Ga3Al2P2As3 (R3m) was studied in PBE, where its unit-cell volume (hexagonal axes) equals 675.6 Å³ and its number of atoms in the cell equals 30.
Ge3Si5 (I-42m, #121) was studied in HSE06, where its unit cell volume equals 336.8 Å³ and its number of atoms in the cell equals 16.
Within r²SCAN, VPO5 (C2/c, #15) is found to have a cell volume of 307.7 Å³ and a number of atoms in the cell of 28.
Within r²SCAN, Hf3N4 (Pnma) is found to have a conventional cell volume of 328.2 Å³ and a number of formula units Z of 4.
Within PET-OMat-S (machine-learned potential), Cs3RbTe2 (P-4m2) is found to have a cell volume (6 atoms) of 354.4 Å³.
Within PET-OMAD-S+D3(BJ) (machine-learned potential), Ge2H6Zn (P21/c, #14) is found to have a unit-cell volume (Z = 2) of 207.1 Å³.
Si2SnGe (Cc, #9) was studied in LDA, where its unit cell volume equals 373.6 Å³ and its number of formula units Z equals 4.
Within r²SCAN, Cd2HgSSe2 (P1, #1) is found to have a cell volume of 167.2 Å³ and a number of formula units Z of 1.
Within PET-OMat-S (machine-learned potential), Nb4N5 (I4/m, #87) is found to have a unit-cell volume (Z = 2) of 207.7 Å³.
Within HSE06, Zn8Ag3 (C2/m, #12) is found to have a unit cell volume of 339.5 Å³ and a number of formula units Z of 2.
Within SevenNet-l3i5 (machine-learned potential), cubic TiSrO3 is found to have a unit cell volume of 61.34 Å³, a number of atoms in the cell of 5 and a volume per atom of 12.27 Å³.
Within BEEF-vdW, AlAg2Ba (Cmcm, #63) is found to have a unit cell volume (16 atoms) of 431.1 Å³ and a volume per atom of 26.95 Å³.